Simulation summary

NbC (niobium carbide) [Cmcm] / PET-OMat-S (machine-learned potential) / unit cell volume (Z = 4) 100.4 Å³
W$_{4}$N$_{8}$H$_{7}$ [R3m] / rev-vdW-DF2 / conventional cell volume (hexagonal axes) 477.1 Å³ / number of formula units Z 3
Cd$_{2}$SSe [P-4m2] / PET-OMat-S (machine-learned potential) / unit-cell volume 111.9 Å³ / number of formula units Z 1
Ta$_{4}$MoSi$_{3}$ (tantalum molybdenum silicide) [I4/mcm] / PBEsol / cell volume V (Z = 4) 487.8 Å³